Computed values

SevenNet-l3i5 (machine-learned potential) gives cubic intermetallic SrGa6 in Pm-3m a volume of the conventional unit cell (Z = 1) of 207.4 Å³.